DFT results

With DFT-r2SCAN, we obtain for Ta2CSe (space group P-3m1) a unit cell volume (16 atoms) of 259.4 Å³.

Calculations on Mg4Sn2SiGeN8 (space group P1) with DFT-r2SCAN yield a cell volume V (16 atoms) of 200.1 Å³.

Calculations on La3P2Se (space group C2/m) with r2SCAN+SOC yield a cell volume (Z = 2) of 336.6 Å³.

With r2SCAN+D3(BJ)-ATM, we obtain for Ag2CuAl3 (space group Pm) a unit cell volume of 91.53 Å³ and a number of formula units Z of 1.

Calculations on CuAg (space group P2_1/m) with DFT-PBEsol yield a unit cell volume of 56.26 Å³ and a number of atoms in the cell of 4.

Calculations on SrCu2Cd(CN)4 (space group Pm) with DFT-r2SCAN yield a unit-cell volume of 212.0 Å³, a number of formula units Z of 1 and a volume per atom of 17.67 Å³.

With PET-OMAD-S (machine-learned potential), we obtain for HfZrN2 (space group I4_1/amd) a unit cell volume of 185.1 Å³, a number of formula units Z of 4 and a volume per atom of 11.57 Å³.

With DFT (LDA), we obtain for indium antimonide (space group Pmmn) a unit-cell volume (4 atoms) of 105.6 Å³.